First-principles data

[MACE-MPA-0 (machine-learned potential)] Ir2NiOsTa2Zn2 [C222]: unit cell volume (48 atoms) = 706.4 Å³, volume per atom = 14.72 Å³